crystal, space group, theory, calculated bandgap [eV]
GaVO2, C2/m, r2SCAN+U, 0.0